crystal, symmetry, theory, result
CdAl2Se4, Fd-3m, r²SCAN, single-crystal elastic constant C11 89.6 GPa; single-crystal elastic constant C12 62.2 GPa; single-crystal elastic constant C44 47.0 GPa
RhSc2Ge, P2_1/m, r²SCAN, single-crystal elastic constant C44 64.0 GPa; single-crystal elastic constant C55 30.5 GPa; single-crystal elastic constant C66 69.5 GPa; single-crystal elastic constant C15 11.6 GPa; single-crystal elastic constant C25 6.3 GPa; single-crystal elastic constant C35 -10.8 GPa
Au4Mg3Y2, P-3m1, r²SCAN, single-crystal elastic constant C11 130 GPa; single-crystal elastic constant C12 66.7 GPa; single-crystal elastic constant C13 64.8 GPa; single-crystal elastic constant C33 75.3 GPa; single-crystal elastic constant C44 23.1 GPa; single-crystal elastic constant C14 18.2 GPa
KNdSiS4, P21, r2SCAN+rVV10, single-crystal elastic constant C11 67.8 GPa; single-crystal elastic constant C12 15.6 GPa; single-crystal elastic constant C13 15.5 GPa; single-crystal elastic constant C22 60.7 GPa; single-crystal elastic constant C23 10.4 GPa; single-crystal elastic constant C33 43.2 GPa
RhCo3La2As4, P-4m2, r²SCAN, single-crystal elastic constant C11 221 GPa; single-crystal elastic constant C12 74.1 GPa; single-crystal elastic constant C13 91.3 GPa; single-crystal elastic constant C33 221 GPa; single-crystal elastic constant C44 81.7 GPa; single-crystal elastic constant C66 48.0 GPa
C30H24CdN4O8, P-1, r2SCAN+rVV10, single-crystal elastic constant C44 11.1 GPa; single-crystal elastic constant C55 19.0 GPa; single-crystal elastic constant C66 10.8 GPa; single-crystal elastic constant C14 2.2 GPa; single-crystal elastic constant C15 9.6 GPa; single-crystal elastic constant C16 -12.2 GPa
Y4SnPTe2, P2/m, r2SCAN+rVV10, single-crystal elastic constant C46 19.8 GPa
Nb3B3C, Cmcm, r²SCAN, single-crystal elastic constant C44 181 GPa; single-crystal elastic constant C55 259 GPa; single-crystal elastic constant C66 192 GPa